Calculated properties

## GaAl5P6 in C222
GFN1-xTB (tight binding) results
cell volume V: 518.5 Å³
number of atoms in the cell: 24

## ScAl4N5 in Immm
DFT-PBEsol results
cell volume V: 178.7 Å³
number of formula units Z: 2

## tetragonal YTiNi in P4/nmm
DFT (r2SCAN) results
cell volume V (Z = 2): 116.2 Å³
volume per atom: 19.37 Å³

## cubic Be5B7 in P-43m
DFT-PBE results
cell volume V: 83.28 Å³
number of formula units Z: 1

## L12 PdCu3 in Pm-3m
vdW-DF-cx results
cell volume V: 49.36 Å³
number of formula units Z: 1
volume per atom: 12.34 Å³

## triclinic Sr15Cu8ZnIr8O48 in P1
r²SCAN+U results
cell volume V: 985.6 Å³
number of formula units Z: 1

## hexagonal RhPtCu6 in P-6m2
SevenNet-l3i5 (machine-learned potential) results
cell volume V: 101.6 Å³
number of atoms in the cell: 8
volume per atom: 12.70 Å³

## tetragonal Mg2TiHg in P4/mmm
WC results
cell volume V: 75.65 Å³
number of formula units Z: 1

## orthorhombic Au2GeS3 in Cmc21
DFT (r2SCAN) results
cell volume V (Z = 4): 595.2 Å³
volume per atom: 24.80 Å³

## trigonal Ca2SnTe3 in P-3m1
MACE-MPA-0 (machine-learned potential) results
cell volume V: 198.8 Å³
number of formula units Z: 1

## cubic NaBaP in F-43m
PET-OMAD-S (machine-learned potential) results
cell volume V: 382.3 Å³
number of formula units Z: 4

## triclinic C10H9F2N3O in P-1
r²SCAN+rVV10 results
cell volume V: 471.0 Å³
number of atoms in the cell: 50
volume per atom: 9.420 Å³

## tetragonal LuAsO4 in I41/a
hybrid DFT (HSE06) results
cell volume V (24 atoms): 270.2 Å³

## rhombohedral Na2ZrMoO6 in R3
PET-OMAD-S (machine-learned potential) results
cell volume V (hexagonal axes): 363.5 Å³
number of atoms in the cell: 30

## tetragonal RbMnCoAs2 in I-4m2
DFT (r2SCAN) results
cell volume V: 227.1 Å³
number of atoms in the cell: 10

## orthorhombic Lu7Bi8ZrO32 in I222
B3LYP results
cell volume V (Z = 2): 1241 Å³